Calculated properties

r2SCAN-L predicts that WNb5 (space group Cmmm) has a cell volume V of 212.7 Å³ and a number of atoms in the cell of 12.

PET-MAD-S 1.6 (machine-learned potential) predicts that HfZrGe2O8 (space group I-4m2) has a unit cell volume (24 atoms) of 280.7 Å³.

DFT (r2SCAN) gives V3Ta2CN4 (space group P3m1) a volume of the conventional unit cell (10 atoms) of 96.55 Å³ and a volume per atom of 9.655 Å³.

PBE+U gives Co3Cr3O8 (space group R-3m) a volume of the conventional unit cell (hexagonal axes, Z = 3) of 441.8 Å³ and a volume per atom of 10.52 Å³.

DFT-PBE predicts that manganese dioxide (space group R-3m) has a unit-cell volume (hexagonal axes, 9 atoms) of 116.3 Å³.

vdW-DF2 gives orthorhombic I (space group Cmce) a cell volume (8 atoms) of 379.1 Å³.

DFT-PBEsol predicts that Fe2CeBaO6 (space group P4/mmm) (remark: doubtful) has a unit cell volume (10 atoms) of 111.3 Å³ and a volume per atom of 11.13 Å³.

rev-vdW-DF2 gives ZnSnSe2 (space group P63mc) a volume of the conventional unit cell of 229.9 Å³ and a number of formula units Z of 2.